First-principles data

[r²SCAN+rVV10 with HSE06 band edges] R-3 TiNb3O6(10-11) on Pm-3m SrTiO3(110): valence-band offset (TiNb₃O₆ minus SrTiO₃) = 2.58 eV, conduction-band offset (TiNb₃O₆ minus SrTiO₃) = 0.595 eV
[r²SCAN+rVV10 with HSE06 band edges] P-3m1 SnS2(0001) on P63/mmc YCuO2(11-20): valence-band offset (SnS₂ minus YCuO₂) = -0.933 eV, conduction-band offset (SnS₂ minus YCuO₂) = -2.58 eV
[r²SCAN+rVV10 with HSE06 band edges] Fm-3m SrS(100) on Fd-3m Si(110), fit 2: valence-band offset (SrS minus Si) = -1.80 eV, conduction-band offset (SrS minus Si) = 0.501 eV
[r²SCAN+rVV10 with HSE06 band edges] C2/m SrBi2O4(100) on F-43m InAs(110): valence-band offset (SrBi₂O₄ minus InAs) = -2.14 eV, conduction-band offset (SrBi₂O₄ minus InAs) = 1.10 eV
[r²SCAN+rVV10 with HSE06 band edges] P-3m1 MgI2(01-11) on R-3m RbSmSe2(10-14), fit 4 (remark: 4f levels left out): valence-band offset (MgI₂ minus RbSmSe₂) = -0.861 eV, conduction-band offset (MgI₂ minus RbSmSe₂) = 0.766 eV
[r²SCAN+rVV10 with HSE06 band edges] Fm-3m SrF2(110) on P3221 SiO2(01-11): valence-band offset (SrF₂ minus SiO₂) = 0.839 eV, conduction-band offset (SrF₂ minus SiO₂) = 2.05 eV
[r²SCAN+rVV10 with HSE06 band edges] ε-GaSe (0001)/MoO₃ (100) interface: valence-band offset (GaSe minus MoO₃) = 2.89 eV, conduction-band offset (GaSe minus MoO₃) = 1.46 eV
[r²SCAN+rVV10 with HSE06 band edges] Si₃Ge (112) [diamond structure (110)]/MgSiN₂ (010) interface: valence-band offset (Si₃Ge minus MgSiN₂) = 2.76 eV, conduction-band offset (Si₃Ge minus MgSiN₂) = -2.01 eV